First-principles data

Compound, Symmetry, System, Method, Remark, Result
olivine Mn₂GeS₄, -, -, HSE06, -, ε_∞ 6.00; index of refraction 2.45; birefringence 0.159; reflectivity below the band gap 0.177; high-frequency polarizability α_∞ 21.1 Å³ per formula unit
CaIn₂S₄ (calcium indium sulfide), Cmcm, -, r2SCAN, -, shortest In–S bond length 2.52 angstrom; shortest Ca–S bond length 2.76 angstrom
C₁₈H₁₂Lu₂O₁₄, P-1, -, r2SCAN+rVV10, -, mean Bader basin volume V_Bader of Lu 11.4 Å^3; mean Bader basin volume V_Bader of H 4.5 Å^3; mean Bader basin volume V_Bader of C 9.1 Å^3; mean Bader basin volume V_Bader of O 15.4 Å^3
VBa₃S₅, Pnma, -, r2SCAN+rVV10, -, m*_DOS (electrons) 11 m₀; electron effective density of states (Nc) at room temperature 8.8e+20 cm^-3; energy separation to the next conduction band of the same spin 0.00 eV; hole effective mass m_h* 5.5 m₀; hole density-of-states effective mass 4.7 m₀; N_V (300 K) 2.5e+20 cm^-3
Y6PbGeC2, Fm-3m, -, HSE06, -, DOS near E_F (about ±0.4 eV) 0.380 states/eV per atom
ordered Cs₀.₂₅Na₀.₇₅I, Cmmm, -, r2SCAN+rVV10, -, "a-axis hole mass m_h,a 1.0 m₀; hole mass parallel to the c-axis 3.0 m₀; hole effective mass along the b axis 5.4 m₀"
Pa₂N₃Cl, C2/m, -, r2SCAN+rVV10, -, vibrational free energy F_vib at T = 50 K 57 meV/atom; vibrational free energy F_vib at T = 100 K 54 meV/atom; vibrational free energy F_vib at T = 200 K 42 meV/atom; vibrational free energy F_vib at T = 298 K 22 meV/atom; vibrational free energy F_vib at T = 600 K -79 meV/atom; vibrational free energy F_vib at T = 1000 K -269 meV/atom
Zr5Ti7O24, Pc, "interstitial O, in the growth that favours it most", r2SCAN with HSE06 band edges, -, formation energy (E_F = E_g/2) 2.26 eV
SnZn₂SiAs₄, I-4, "missing zinc atom, 2a position (0, 0, 0), optimal growth conditions for forming this defect", r2SCAN with HSE06 band edges, further charges may be stable, formation energy (E_F = E_g/2) 1.18 eV
PtPd₄FeP, P4/mmm, -, r2SCAN, -, EFG V_zz (Fe) 5.75 ×10²¹ V/m²; η_Q(Fe) 0.00; EFG V_zz (P) 0.85 ×10²¹ V/m²; η_Q(P) 0.00
CuScSO, R3m, -, PBEsol, -, bulk modulus B_0 103 GPa
ZrSnO3, R-3, -, r2SCAN+rVV10, -, ΔE(VB1–VB2) 2.02 eV